formula & space group & system & theory & remark & result \\
\hline
HfRu(111) covered by CuAl(001) & - & - & r2SCAN+rVV10 & - & work per unit area to separate the interface into two free surfaces 4.50 J/m^2; smallest cross-interface atomic separation 2.46 Å; Φ(film) − Φ(substrate) -0.28 eV \\
2H-elemental silver & - & +2.25% shear, axes [11$\bar{2}$0] and [0001] & r²SCAN & - & lowest optical phonon frequency at Γ (imaginary shown as negative) 63.10 cm⁻¹ \\
TbH2 & Fm-3m & - & r²SCAN & - & Fermi-level density of states 0.22 per eV per atom \\
Rh$_5$Ir$_2$Pt$_5$ & #12 & - & r²SCAN & - & L* (CIELAB colour) 91; a* (CIELAB colour) 0.00; b* 3; chroma C* 3 \\
Li3Y3HfS8 & R-3m & - & r²SCAN & - & electron effective mass in the ab plane 0.48 mₑ; effective mass of electrons along the crystallographic c axis 1.2 mₑ \\
FeIr$_8$ & #139 & +3% (001) biaxial strain, out-of-plane dimension fixed & r²SCAN & - & magnetic moment per atom 0.22 μB/atom \\
MnFe$_3$Cr$_2$(PO$_4$)$_6$ & #1 & - & r2SCAN+U shifted to the HSE06 gap & - & refractive index extrapolated to infinite wavelength 1.81; optical dielectric constant 3.29; refractive index n (λ = 589 nm) 1.86; long-wavelength refractive-index anisotropy 0.043; birefringence Δn at 589 nm 0.046; Abbe number V$_d$ 24 \\
Ta$_3$MoSe$_2$S$_6$ & #44 & - & r2SCAN+rVV10 & - & electric field gradient V$_{zz}$ at Mo -7.46 ×10²¹ V/m²; EFG asymmetry (Mo) 0.03; magnitude of e²qQ/h at the Mo site 3.97 MHz; highest-frequency Mo NQR line 1.19 MHz; electric field gradient V$_{zz}$ at Se -11.3 ×10²¹ V/m²; EFG asymmetry (Se) 0.67 \\
C6H12PN3S & R3m & - & r2SCAN+rVV10 shifted to the HSE06 gap & - & refractive index extrapolated to infinite wavelength 1.78; optical dielectric constant 3.15; refractive index n (λ = 589 nm) 1.80; long-wavelength refractive-index anisotropy 0.193; birefringence Δn at 589 nm 0.213; Abbe number V$_d$ 41 \\
P-4m2 Si3Ge(112) [diamond structure (110)] on Pnma GdAlO3(001) & - & - & r2SCAN+rVV10 & - & work per unit area to separate the interface into two free surfaces 2.01 J/m^2; smallest cross-interface atomic separation 1.77 Å; interface dipole 2.27 eV \\
stannite Cu$_2$ZnSiTe$_4$ & #121 & - & r2SCAN+rVV10 & - & mean linear thermal expansivity at 100 K 5.4 ppm/°C; mean linear thermal expansivity at 200 K 8.3 ppm/°C; mean linear thermal expansivity at 300 K 9.1 ppm/°C; mean linear thermal expansivity at 400 K 9.4 ppm/°C; mean linear thermal expansivity at 500 K 9.5 ppm/°C; mean linear thermal expansivity at 700 K 9.7 ppm/°C \\
W4MoO12 & I4/mmm & - & r²SCAN & - & largest atomic magnetic moment 1.23 μB; spontaneous magnetization 0.14 T; spin polarization ratio at the Fermi energy (absolute value) 24 %; lowest energy among non-FM spin configurations, referenced to FM 31 meV per magnetic atom \\
HfSnGeO$_6$ & #33 & - & r²SCAN & - & magnetic moment per atom 0.00 μB/atom \\
Cs3Be2Br8 & R-3m & - & r2SCAN+rVV10 & - & shortest Be–Br bond length 2.18 Å; shortest Cs–Br bond length 3.61 Å \\
SnSi2Ge & Cm & - & PET-OMat-S (machine-learned potential) & - & highest Γ-point phonon frequency of the simulation cell 444.5 cm⁻¹; enthalpy of mixing ΔH$_{mix}$ from the Cm end members SnSi$_3$ and SnGe$_3$ 14.23 meV/atom \\
Lu$_2$Ti$_4$O$_{11}$ & #15 & $\mathrm{Lu_{i}}$ & r2SCAN with HSE06 band edges & further charges may be stable & PL band width W(300 K) for hole capture by the +2 state 0.57 eV \\
Sc$_2$Rh$_2$In & #71 & - & r²SCAN & - & Sc 3d projected DOS at the Fermi level (states/eV per Sc atom) 0.67; Rh 4d projected DOS at the Fermi level (states/eV per Rh atom) 0.41; In 5s projected DOS at the Fermi level (states/eV per In atom) 0.048; In 5p projected DOS at the Fermi level (states/eV per In atom) 0.62 \\
Ba$_2$Ag$_2$SeTeF$_2$ & #99 & ε$_{biax}$ = -1.5% in the (100) plane & r2SCAN+D3(BJ)-ATM & - & strain-induced change in total energy 3.142 meV/atom; ⟨σ$_∥$⟩ (tension positive) -1.461 GPa \\
Sr$_4$Mn$_3$O$_8$Cl$_2$ & #139 & 300 K & r2SCAN+U+rVV10 & - & phonon thermal conductivity (κ$_{ph}$) 5.3 W m-1 K-1; isotopically pure lattice thermal conductivity 5.3 W m-1 K-1; κ$_L$ at 100 nm grain size 4.2 W m-1 K-1; phonon thermal diffusivity D$_{ph}$ 2.1 mm²/s; constant-volume volumetric heat capacity ρc_v 2.47 MJ/(m³ K); C$_v$-weighted anharmonic phonon linewidth as % of frequency 2.5 \\
TlVSbI$_6$ & #149 & - & r2SCAN+U+rVV10 & - & average Bader charge of Tl 0.62 e; average Bader charge of V 1.23 e; average Bader charge of Sb 1.06 e; average Bader charge of I -0.49 e \\
CsCr5S8 & C2/m & at 600 K & r²SCAN & - & median group velocity of heat-carrying phonons along the direction of highest thermal conductivity 2.2 km/s; median relaxation time of heat-carrying phonons along the highest-κ direction 3.1 ps \\
BaRu2Sb2 & I4/mmm & - & LDA & - & enthalpy of formation -0.38 eV atom⁻¹ \\
Ba$_2$LuBiO$_6$ & #12 & neutral $\mathrm{V_{Ba}}$, 30-atom simulation cell, with respect to the elemental phases & HSE06 & doubtful: it includes the strain energy of another functional's geometry & defect formation enthalpy ΔH$_f$ 10.71 eV \\
K$_2$NaIrH$_6$ & #225 & - & r²SCAN & - & distance to the convex hull 4 meV/atom; energy of cohesion 2.86 eV atom⁻¹; density ρ 3.85 g cm⁻³; SOC-corrected formation energy -0.463 eV atom⁻¹ \\